| Formula | Space group | Functional | Isochoric specific heat at 298 K [J/(g K)] |
|---|---|---|---|
| ordered Sr0.5Ca0.5Te | R-3m | r2SCAN+rVV10 | 0.254 |
| LiVP2O7 | P21 | r2SCAN+U | 0.749 |
| Tm(SeO3)Cl | Pnma | r2SCAN meta-GGA | 0.362 |
| CdZnS2 | Pmc21 | r2SCAN meta-GGA | 0.378 |
| ilmenite KSbO3 | - | r2SCAN meta-GGA | 0.459 |
| ordered Ba0.5Ca0.5Al2O4 | Imm2 | r2SCAN meta-GGA | 0.586 |
| Sr3AlHO4 | I4/mcm | r2SCAN meta-GGA | 0.477 |
| gamma-Zn3(PO4)2 | P21/c | r2SCAN meta-GGA | 0.572 |
| NaMnAs | P4/nmm | r2SCAN meta-GGA | 0.465 |
| Cu4MnSi2S7 | C2 | r2SCAN meta-GGA | 0.518 |
| MnSiF6 | R-3 | r2SCAN+U | 0.767 |
| fangite (Tl3AsS4) | - | r2SCAN+rVV10 | 0.229 |